According to r2SCAN meta-GGA, La₂YCuS₅ (space group Pnma, No. 62) has an elastic constant (C44) of 44.2 GPa, an elastic constant (C55) of 30.0 GPa and an elastic constant (C66) of 39.4 GPa.
At the r2SCAN meta-GGA level, SrPdGaSi₂ (space group I4̄m2, No. 119) shows a mean Bader basin volume (Sr) of 17.4 Å³, a mean Bader basin volume (Pd) of 20.9 Å³, a mean Bader basin volume (Ga) of 16.5 Å³ and a mean Bader basin volume (Si) of 19.3 Å³.
According to r2SCAN meta-GGA, Cu₁₅InAl₄ (space group P4/mmm, No. 123) has a states at the Fermi level of 0.24 per eV per atom.
At the r2SCAN with HSE06 band edges level, a zirconium-on-scandium substitution (Zr_Sc) in spinel ZnSc₂O₄ (growth conditions giving the lowest defect formation energy) (remark: further charges may be stable) shows a formation energy with Fermi level in mid gap of -0.49 eV.
At the HSE06 with spin–orbit coupling level, Ag₂SnTe₂Se (space group Cmc2₁, No. 36) shows a undoped conductivity over relaxation time (c, 300 K) of 0.0012 ×10¹⁸ per Ω m s, a undoped conductivity over relaxation time (c, 600 K) of 0.13 ×10¹⁸ per Ω m s and a undoped conductivity over relaxation time (c, 900 K) of 0.71 ×10¹⁸ per Ω m s.
At the r2SCAN+U+rVV10 level, CoAl2Cl8 (space group C2/c) shows a rms displacement at 298 K (Cl, a) of 0.163 Å, a rms displacement at 298 K (Cl, b) of 0.172 Å and a rms displacement at 298 K (Cl, c) of 0.144 Å.
According to r2SCAN meta-GGA, calcium gallium germanium garnet (space group Ia3̄d, No. 230) has an electrons per atom (filled shells, Ge 4p) of 1.0, a band centre from the valence band top (filled shells, Ge 4p) of -3.54 eV, an electrons per atom (filled shells, O 2p) of 5.1 and a band centre from the valence band top (filled shells, O 2p) of -1.84 eV.
According to r2SCAN meta-GGA, Pb₅CdSn₂Se₈ (space group Cm, No. 8) has a hole mass (harmonic mean over directions) of 0.280 m_e.
At the r2SCAN meta-GGA level, YWN3 (space group Cmcm) shows a field gradient Vzz (Y) of -5.79 ×10²¹ V/m², a field gradient's asymmetry (Y) of 0.12, a field gradient Vzz (W) of -28.6 ×10²¹ V/m² and a field gradient's asymmetry (W) of 0.33.
At the r2SCAN meta-GGA level, NaCN2H (space group Pbcm) shows a field gradient Vzz (H) of 3.63 ×10²¹ V/m², a field gradient's asymmetry (H) of 0.08, a quadrupole coupling size (H) of 0.251 MHz and a highest NQR line (H) of 0.193 MHz.
At the r2SCAN with spin–orbit coupling level, Ti₃P₂S₈ (space group P3̄m1, No. 164) shows an orbital moments (spins along c, Ti) of -0.008 μB and an orbital moments (spins along a, Ti) of -0.010 μB.
At the r2SCAN meta-GGA level, Ag3CuS2 (space group I41/a) shows a median energy of the optical transitions of 4.118 eV.
At the r2SCAN meta-GGA level, ZrMnAu₆ (space group C2/m, No. 12) (remark: metallic, and in good metals electrons carry most of the heat) shows a bulk over shear modulus of 4.12, a longitudinal sound speed of 3.54 km/s, a transverse sound speed of 1.52 km/s, a mean sound speed of 1.71 km/s, a Debye temperature of 196 K and a minimum lattice thermal conductivity of 0.54 W/(m K).
According to r2SCAN meta-GGA, Pd2Pt2Cu (space group Immm) has a colour CIELAB (L*) of 87, a colour CIELAB (a*) of 0.00, a colour CIELAB (b*) of 5 and a colour CIELAB (C*) of 5.
At the r2SCAN meta-GGA level, GdRuB₂ (space group Pnma, No. 62) shows a magnetic moment of 1.66 μB/atom.
According to HSE06 hybrid DFT, MoFe2ScN (space group P4/mmm) (remark: not the ground state) has a theoretical band gap of 0.00 eV.